According to r²SCAN+U, trigonal cesium lithium plutonium chloride (Cs₃LiPu₂Cl₉) in P-3m1 has a magnetic moment per atom of 0.73 μB per atom.
At the r²SCAN+SOC level, the (100) surface of LaTaGe in P4/nmm (10.1 Å film) shows an electronic DOS in a window of about ±0.2 eV centered on the Fermi energy of 0.903 states/eV per atom.
At the r2SCAN meta-GGA level, orthorhombic lanthanum cobalt nitride (La₂CoN₃) in Immm shows a 5d orbital population per La atom (occupied states) of 1.4, a centre of gravity of the occupied La 5d states with respect to the Fermi energy of -2.56 eV, a 4f orbital population per La atom (occupied states) of 0.2, a centre of gravity of the occupied La 4f states with respect to the Fermi energy of -1.80 eV, a 3d orbital population per Co atom (occupied states) of 7.2 and a centre of gravity of the occupied Co 3d states with respect to the Fermi energy of -3.04 eV.
At the r2SCAN meta-GGA level, monoclinic cadmium zinc sulfide (CdZnS₂) in Cm (remark: signs depend on the cell's orientation) shows an e31 component of the piezoelectric stress tensor of 0.07 C/m², an e32 component of the piezoelectric stress tensor of -0.19 C/m², an e33 component of the piezoelectric stress tensor of 0.10 C/m² and an e35 component of the piezoelectric stress tensor of -0.15 C/m².
At the HSE06 + SOC level, electrons in chalcopyrite CdSiAs2 in I-42d shows a peak τ-scaled power factor σS²/τ at 300 K under the constraint abs(S) ≥ 100 μV K⁻¹ of 1.2 ×10¹⁰ W/(m K² s).
According to r2SCAN meta-GGA, a (11-1) slab of monoclinic indium gallium nitride (InGa₃N₄) in Cm (Ga₂N₂-terminated, with InGaN₂ beneath, from the bulk band edges) has a surface ionisation energy of 5.95 eV.
At the PET-OMat-S (machine-learned potential) level, rhombohedral Pb₅S₂Se₂Te in R3m shows an enthalpy of formation of -0.52 eV atom⁻¹.
At the r²SCAN+rVV10 level, triclinic cesium chromium sulfide (Cs₅Cr₂S₆) in P1 shows an energy above hull (E_hull) of 36 meV/atom, an atomisation energy per atom of 3.52 eV atom⁻¹ and a calculated density of 3.65 g/cc.
At the r2SCAN meta-GGA level, monoclinic CsBi(CO₃)₂ in C2/c shows an average Cs Bader charge of 0.91 e, an average Bi Bader charge of 2.12 e, an average C Bader charge of 2.32 e and an average O Bader charge of -1.28 e.
According to r²SCAN+rVV10, the (10-11) surface of KBiTe2 in R-3m has a surface energy γ of 0.41 J m⁻².
At the r²SCAN+rVV10 level, orthorhombic La₅As₄P in Immm shows a K/G of 1.60, a longitudinal speed of sound of 4.78 km s⁻¹, a S-wave velocity V_S of 2.79 km s⁻¹, an average sound speed v_avg of 3.09 km s⁻¹, a T_Debye of 299 K and a glass limit of κ_lat of 0.61 W/m·K.
According to r²SCAN with HSE06 band edges, Y₅Si₃ on a N-terminated diamond(110) substrate (remark: this method failed its lab check) has a Φ_Bn of 2.74 eV and a Φ_Bp of 2.56 eV.
At the DFT (PBEsol) level, rhombohedral GaAl₄P₄As in R3m shows an atomic volume of 20.9 A^3/atom.
According to r2SCAN meta-GGA, tetragonal barium zirconium oxide (Ba₂Zr₂O₅) in P4/mmm has a principal component of the electric field gradient at the zirconium site of 9.42 ×10²¹ V/m², a η_Q(Zr) of 0.00, a magnitude of the Zr quadrupole coupling constant of 40.1 MHz and a highest-frequency Zr NQR line of 12.0 MHz.
At the N12 level, a neutral Zn vacancy (next to 4 S) in Mg2Zn4S5Te in P3 (36-atom cell, from the pure elements) (remark: doubtful: it includes the strain energy of another functional's geometry) shows an E_form of 4.32 eV.
According to r2SCAN meta-GGA, monoclinic silver neptunium oxide (Ag₂NpO₄) in C2/m has a DOS effective mass m_d* of the conduction band of 11 m0, a CB effective density of states at 300 K of 8.8e+20 cm⁻³, a gap to the next-higher conduction band in the same spin channel of 0.01 eV, a hole effective mass of 4.8 m0, a valence-band density-of-states effective mass of 5.9 m0 and a N_v at 300 K of 3.6e+20 cm⁻³.
At the r2SCAN meta-GGA level, monoclinic barium calcium iridium oxide (Ba₄CaIr₃O₁₂) in C2/m shows an average Ba Bader charge of 1.63 e, an average Ca Bader charge of 1.56 e, an average Ir Bader charge of 1.82 e and an average O Bader charge of -1.13 e.
At the r2SCAN meta-GGA level, hexagonal Ta-Zn compound TaZn₂ in P6₃/mmc shows an average on-site force constant of Ta of 177 N/m and an average on-site force constant of Zn of 143 N/m.
At the r²SCAN with HSE06 band edges level, As replacing Se in orthorhombic Cu₃PSe₄ (copper selenophosphate) in Pmn2₁ (site 4b at 0.24 0.66 0.62, in the growth that favours it most) shows a defect formation energy at the valence band maximum (q = 0) of 1.26 eV and a defect formation energy at the valence band maximum (q = -1) of 1.29 eV.
According to r²SCAN+rVV10, hexagonal tungsten titanium carbide (W₂Ti₃C₅) in P-6m2 has a magnetic moment per atom of 0.07 μB per atom.
According to r²SCAN+rVV10, monoclinic rubidium nickel plutonium selenide (RbNiPuSe₃) in P2₁/m has a minimum nickel–selenium bond distance d_min of 2.36 Å, a minimum plutonium–selenium bond distance d_min of 2.83 Å and a minimum rubidium–selenium bond distance d_min of 3.43 Å.
According to r2SCAN meta-GGA, rhombohedral zinc aluminum bismuth oxide (Zn₂AlBiO₆) in R3 has a calculated density of 7.200 g/cc, an avg. NN distance r_NN of 1.955 Å, an a of 5.188 Å, a cell length c of 13.74 Å and a mean distance between the zinc site and the 6 closest atoms of 2.148 Å.
At the r²SCAN+rVV10 level, monoclinic thallium titanium bromide (Tl₃TiBr₇) in Cm shows an energy above hull (E_hull) of 75 meV/atom, an atomisation energy per atom of 3.12 eV atom⁻¹, a calculated density of 5.46 g/cc and a DFT+SOC formation energy of -1.045 eV atom⁻¹.
According to r²SCAN+rVV10, Cs2AmO2Cl4 in C2/m has an enthalpy of formation of -2.17 eV atom⁻¹.